DFT results

- HfSeS/W₀.₇₅Mo₀.₂₅Se₂ vdW heterojunction: r2SCAN+rVV10 with HSE06 band edges conduction band discontinuity ΔEc (positive if higher in the top layer) -1.10 eV
- ZnPS₃/HfS₂ vdW heterojunction: r2SCAN+rVV10 with HSE06 band edges conduction band discontinuity ΔEc (positive if higher in the top layer) 1.54 eV
- SnS2 on arsenene: r2SCAN+rVV10 with HSE06 band edges conduction band discontinuity ΔEc (positive if higher in the top layer) -1.37 eV
- HfS₃/WSeTe vdW heterojunction: r2SCAN+rVV10 with HSE06 band edges (remark: unreliable, as it has next to no gap) conduction band discontinuity ΔEc (positive if higher in the top layer) -1.40 eV
- ZrS2 on PtTeS: r2SCAN+rVV10 with HSE06 band edges conduction band discontinuity ΔEc (positive if higher in the top layer) 0.254 eV
- Sb₂Te₃/MoTeS vdW heterojunction: r2SCAN+rVV10 with HSE06 band edges conduction band discontinuity ΔEc (positive if higher in the top layer) 0.194 eV
- WSTe/WSeS vdW heterojunction: r2SCAN+rVV10 with HSE06 band edges conduction band discontinuity ΔEc (positive if higher in the top layer) 0.966 eV
- Sb₂Te₃/SnS vdW heterojunction: r2SCAN+rVV10 with HSE06 band edges conduction band discontinuity ΔEc (positive if higher in the top layer) -1.40 eV
- HfS2 on MoTe2: r2SCAN+rVV10 with HSE06 band edges conduction band discontinuity ΔEc (positive if higher in the top layer) -1.045 eV
- SnSb2Te4 on PtSeTe: r2SCAN+rVV10 with HSE06 band edges conduction band discontinuity ΔEc (positive if higher in the top layer) -0.649 eV
- ZrSe2 on GaSe: r2SCAN+rVV10 with HSE06 band edges conduction band discontinuity ΔEc (positive if higher in the top layer) -1.511 eV
- MoSSe/PtSeTe vdW heterojunction: r2SCAN+rVV10 with HSE06 band edges conduction band discontinuity ΔEc (positive if higher in the top layer) 0.096 eV
- GeI₂/In2Se3-tet vdW heterojunction: r2SCAN+rVV10 with HSE06 band edges conduction band discontinuity ΔEc (positive if higher in the top layer) 0.385 eV